With PBEsol, we obtain for Rh3Ni (Pm-3m) a magnetic moment per formula unit of 1.89 μB.
Calculations on CuSO4 (C2/c, No. 15) with LC-ωPBE (remark: other calculations of this phase find no net moment) yield a total spin moment per formula unit of 1.00 μB.
Calculations on PdRhB (P2_1/m, No. 11) with r²SCAN+rVV10 yield a magnetic moment of 0.00 μB per formula unit.
With RPBE, we obtain for YIG (Fe5Y3O12) a net moment of 5.0 μB/formula unit.
Calculations on FeMn2Ba3O9 (P3m1, No. 156) with PBEsol (remark: another spin order may be lower) yield a net moment per formula unit of 4.05 μB.
Calculations on NiTaTe2 (Pmna, No. 53) with r²SCAN+rVV10 yield a total magnetic moment of 0.00 μB per formula unit.
Calculations on Am3Al4LaO12 (C2, No. 5) with r2SCAN yield a total magnetic moment of 6.0 μB/formula unit.
Calculations on Mn3Co3Sb4Te2 (P-3m1) with r2SCAN yield a total spin moment per formula unit of 7.04 μB.